1. rhombohedral Ge3CSi12 (R3): PET-MAD-S 1.6 (machine-learned potential) unit cell volume (hexagonal axes) 837.1 Å³, number of atoms in the cell 48
2. tetragonal Ru3Mo3Ni2 (P4mm): hybrid DFT (HSE06) unit cell volume (Z = 1) 107.2 Å³
3. orthorhombic TiWGe2Si2 (Amm2): PET-OMat-S (machine-learned potential) unit cell volume (Z = 2) 177.7 Å³
4. rhombohedral NiRu (R-3m): PET-OMat-S (machine-learned potential) unit cell volume (hexagonal axes) 74.77 Å³, number of atoms in the cell 6
5. trigonal RhPCl2 (P3m1): rVV10 unit cell volume 81.60 Å³, number of formula units Z 1
6. cubic Laves phase ScAl2: DFT (PBEsol) unit cell volume 426.9 Å³, number of atoms in the cell 24, volume per atom 17.79 Å³
7. trigonal SrInAl2As (P3m1): DFT (PBEsol) unit cell volume (Z = 1) 126.0 Å³, volume per atom 25.21 Å³
8. monoclinic HgAu2SnTe3S (Cm): r2SCAN+rVV10 unit cell volume (16 atoms) 477.9 Å³
9. monoclinic PtInS4 (P21/m): r2SCAN+rVV10 unit cell volume (Z = 4) 519.8 Å³, volume per atom 21.66 Å³
10. monoclinic SrCaMgSe3 (C2/c): CAM-B3LYP unit cell volume 626.8 Å³, number of formula units Z 4
11. orthorhombic LiO4Cl (Cmcm): DFT (PBEsol) unit cell volume 291.7 Å³, number of atoms in the cell 24
12. triclinic CuHg8Zn3Se12 (P1): r2SCAN+rVV10 unit cell volume 630.0 Å³, number of formula units Z 1, volume per atom 26.25 Å³
13. tetragonal Ir4Pt (I4/m): DFT (r2SCAN) unit cell volume 144.1 Å³, number of atoms in the cell 10, volume per atom 14.41 Å³
14. cubic FeS2: DFT (LDA) unit cell volume (Z = 4) 147.6 Å³
15. trigonal Sr2SI2 (P-3m1): r2SCAN+D4 unit cell volume (5 atoms) 188.0 Å³
16. hexagonal GaN: DFT (PBE) unit cell volume (Z = 2) 47.06 Å³